First-principles data

## Mg8Rh4B (Fd-3m)
DFT-r2SCAN results
average on-site harmonic force constant for magnesium: 75 N/m
average on-site harmonic force constant for rhodium: 124 N/m
average on-site harmonic force constant for boron: 178 N/m

## C$_2$H$_6$NiO$_6$ (P2$_1$/c)
r2SCAN+U+rVV10 results
average on-site harmonic force constant for nickel: 219 N/m
average on-site harmonic force constant for hydrogen: 244 N/m
average on-site harmonic force constant for carbon: 934 N/m
average on-site harmonic force constant for oxygen: 479 N/m

## RuGaO$_4$ (P2$_1$/c)
DFT-r2SCAN results
average on-site harmonic force constant for gallium: 224 N/m
average on-site harmonic force constant for ruthenium: 540 N/m
average on-site harmonic force constant for oxygen: 236 N/m

## Ba$_6$Te$_3$Se$_2$S (C2/m)
r2SCAN+rVV10 results
average on-site harmonic force constant for barium: 63 N/m
average on-site harmonic force constant for tellurium: 62 N/m
average on-site harmonic force constant for selenium: 55 N/m
average on-site harmonic force constant for sulfur: 47 N/m

## VAgRb$_2$S$_4$ (Fddd)
r2SCAN+rVV10 results
average on-site harmonic force constant for rubidium: 30 N/m
average on-site harmonic force constant for silver: 73 N/m
average on-site harmonic force constant for vanadium: 381 N/m
average on-site harmonic force constant for sulfur: 129 N/m

## Pd$_2$LaSi$_2$ (I4/mmm)
DFT-r2SCAN results
average on-site harmonic force constant for lanthanum: 112 N/m
average on-site harmonic force constant for palladium: 87 N/m
average on-site harmonic force constant for silicon: 125 N/m

## Bi$_2$EuO$_4$Br (P4/mmm)
DFT-r2SCAN results
average on-site harmonic force constant for europium: 202 N/m
average on-site harmonic force constant for bismuth: 200 N/m
average on-site harmonic force constant for oxygen: 144 N/m
average on-site harmonic force constant for bromine: 34 N/m

## SrPtB$_2$O$_6$ (R$\bar{3}$)
DFT-r2SCAN results
average on-site harmonic force constant for strontium: 114 N/m
average on-site harmonic force constant for platinum: 720 N/m
average on-site harmonic force constant for boron: 602 N/m
average on-site harmonic force constant for oxygen: 352 N/m

## NaMg$_3$Al$_6$Si$_6$O$_{31}$B$_3$H$_4$ (R3m)
DFT-r2SCAN results
average on-site harmonic force constant for sodium: 44 N/m
average on-site harmonic force constant for magnesium: 204 N/m
average on-site harmonic force constant for aluminum: 321 N/m
average on-site harmonic force constant for hydrogen: 291 N/m
average on-site harmonic force constant for silicon: 781 N/m
average on-site harmonic force constant for boron: 645 N/m

## PdAs$_2$ (C2/c)
DFT-r2SCAN results
average on-site harmonic force constant for palladium: 168 N/m
average on-site harmonic force constant for arsenic: 191 N/m

## V$_5$S$_8$ (C2/m)
DFT-r2SCAN results
average on-site harmonic force constant for vanadium: 170 N/m
average on-site harmonic force constant for sulfur: 151 N/m

## RbScHBP2O9 (P-1)
DFT-r2SCAN results
average on-site harmonic force constant for rubidium: 44 N/m
average on-site harmonic force constant for scandium: 272 N/m
average on-site harmonic force constant for hydrogen: 284 N/m
average on-site harmonic force constant for boron: 507 N/m
average on-site harmonic force constant for phosphorus: 1036 N/m
average on-site harmonic force constant for oxygen: 392 N/m

## Sn$_3$Ba$_2$S$_8$ (C2/m)
r2SCAN+rVV10 results
average on-site harmonic force constant for barium: 77 N/m
average on-site harmonic force constant for tin: 169 N/m
average on-site harmonic force constant for sulfur: 108 N/m

## Si$_2$BAs (I$\bar{4}$2d)
DFT-r2SCAN results
average on-site harmonic force constant for silicon: 242 N/m
average on-site harmonic force constant for boron: 262 N/m
average on-site harmonic force constant for arsenic: 228 N/m